Calculations on Ga2S3 (space group R-3) with WC yield a unit cell volume (hexagonal axes) of 567.9 Å³ and a number of atoms in the cell of 30.

Calculations on IrAsSe (space group P2_13) with vdW-DF2 yield a unit cell volume (Z = 4) of 242.7 Å³.

Calculations on K2TaRuO6 (space group Fm-3m) with TM (remark: not the ground state; doubtful: the cells may be in different spin or electronic states, so their differences needn't come from the stated change) yield a unit cell volume of 493.0 Å³, a number of atoms in the cell of 40 and a volume per atom of 12.33 Å³.

With r2SCAN+rVV10, we obtain for WNF (space group P2_1/c) a unit cell volume of 448.2 Å³, a number of atoms in the cell of 36 and a volume per atom of 12.45 Å³.

Calculations on TiVC2 (space group R-3m) with GFN1-xTB (tight binding) yield a unit cell volume (hexagonal axes) of 109.0 Å³, a number of formula units Z of 3 and a volume per atom of 9.087 Å³.

Calculations on NaCl-type NdTe with r2SCAN+rVV10 yield a unit cell volume of 253.5 Å³ and a number of formula units Z of 4.

With r2SCAN+rVV10, we obtain for CaScBi (space group I4/mmm) a unit cell volume of 343.1 Å³ and a number of formula units Z of 4.

Calculations on HfSTe (space group P2/m) with r2SCAN+D3(BJ) yield a unit cell volume (Z = 2) of 159.4 Å³.

Calculations on Nb2WGe6 (space group C222) with RPBE yield a unit cell volume (Z = 2) of 299.8 Å³ and a volume per atom of 16.65 Å³.

Calculations on YAgF4 (space group P4/mmm) with PBE0 yield a unit cell volume of 86.88 Å³ and a number of formula units Z of 1.

Calculations on TiSi (space group Cmmm) with DFT-PBE yield a unit cell volume (Z = 2) of 58.42 Å³ and a volume per atom of 14.60 Å³.

Calculations on zinc-blende GaSb (space group F-43m) with PW91 yield a unit cell volume of 239.9 Å³ and a number of formula units Z of 4.